GaV2O4 (gallium vanadium oxide) in I41md | r2SCAN+U | maximum altermagnetic splitting ΔE_max: 0.33 eV | avg. altermagnetic splitting ΔE_avg: 0.050 eV
CeAgCl6 in P21/c | r2SCAN+U | maximum altermagnetic splitting ΔE_max: 0.08 eV | avg. altermagnetic splitting ΔE_avg: 0.014 eV | energy of the lowest non-altermagnetic order relative to the lowest altermagnetic order: 1.1 meV per magnetic atom